We ran r²SCAN on Ti6CN3 (P21/m) and found that its absorptive part ε2 of the interband dielectric function averaged from 800 to 2500 nm is 37. When Al3GaSr3 (C2/m, monoclinic) is calculated with r²SCAN, the absorptive part ε2 of the interband dielectric function averaged from 800 to 2500 nm is 24.